Calculated properties

1. Na$_{4}$O$_{5}$W (P$\bar{1}$, no. 2): r²SCAN mean atoms-in-molecules (AIM) basin volume for Na 7.9 Å^3, mean atoms-in-molecules (AIM) basin volume for W 8.9 Å^3, mean atoms-in-molecules (AIM) basin volume for O 15.6 Å^3
2. Os$_{2}$Si$_{2}$Sm (I4/mmm, no. 139): r²SCAN bare intraband plasma frequency ħω_p 4.82 eV, minimum unscreened plasma energy over polarizations 4.21 eV, lowest plasmon frequency 19.38 eV, solar absorptance α$_{s}$ (opaque) 48 %, luminous transmittance of a 10 nm thick film 43 %, spectral width of the indefinite-permittivity range 0.00 eV
3. B$_{25}$C$_{6}$N$_{25}$ (Cm, no. 8): HSE06 theoretical E$_{g}$ (direct) 2.77 eV, mass density 1.88 g/cm3, energy relative to competing phases 38 meV/atom
4. tetragonal ZnGeAs$_{2}$(110)/tetragonal MgSiAs$_{2}$(110) heterojunction: r2SCAN+rVV10 (remark: not checked against measurements) band offset VBM(ZnGeAs$_{2}$) − VBM(MgSiAs$_{2}$) 0.65 eV, band offset CBM(ZnGeAs$_{2}$) − CBM(MgSiAs$_{2}$) -0.20 eV
5. Fm-3m LaN(100) on I4/mmm Ba4Sb2O(001): r2SCAN+rVV10 work of separation W$_{sep}$ 0.59 J/m², shortest nearest-neighbor distance across the interface 2.77 angstrom, interface dipole Δ -0.61 eV
6. Zn(0001) on Y2SiO5(001) (X2 oxyorthosilicate structure): r2SCAN+rVV10 (remark: this method failed a lab check: a work of adhesion's change between two substrates) work of separation W$_{sep}$ 0.840 J/m², min(W$_{sep}$, 2γ_metal) 0.836 J/m², contact angle θ 63.4 deg
7. Ti2Pd5Cu (I4/mmm): r²SCAN number of electrons in occupied 3d states per Ti atom 2.7, Ti 3d-band center vs. E$_{F}$ (occupied states) -2.84 eV, number of electrons in occupied 4d states per Pd atom 9.3, Pd 4d-band center vs. E$_{F}$ (occupied states) -3.97 eV, number of electrons in occupied 3d states per Cu atom 9.7, Cu 3d-band center vs. E$_{F}$ (occupied states) -3.35 eV
8. GeHf$_{2}$Pd$_{2}$ (P4/mbm, no. 127): r²SCAN magnitude of C$_{Q}$(Pd) 86.6 MHz, maximum palladium nuclear quadrupole resonance (NQR) frequency 24.3 MHz, EFG tensor eigenvalue V$_{zz}$ for Ge 3.61 ×10²¹ V/m², η$_{Q}$(Ge) 0.00, magnitude of C$_{Q}$(Ge) 17.1 MHz, maximum germanium nuclear quadrupole resonance (NQR) frequency 2.85 MHz
9. cubic Mo(110) grown on tetragonal NbGa$_{3}$(001): r2SCAN+rVV10 work of separation W$_{sep}$ 4.57 J/m², shortest nearest-neighbor distance across the interface 2.60 angstrom, CPD 0.239 eV
10. CoIrSe$_{6}$ (P$\bar{1}$, no. 2): r²SCAN reflectance at 450 nm 47 %, reflectance at 550 nm 47 %, reflectance at 633 nm 47 %, reflectance at 650 nm 48 %
11. Cu$_{2}$HfIn (P6$_{3}$/mmc, no. 194): r²SCAN wavelength of the dip in R(λ) 420 nm, reflectivity at the dip wavelength 44 %
12. tetragonal SrMoO$_{4}$(001) grown on trigonal CaCd$_{2}$As$_{2}$(0001): r2SCAN+rVV10 work of separation W$_{sep}$ 0.561 J/m², shortest nearest-neighbor distance across the interface 2.35 angstrom, interface dipole Δ -0.646 eV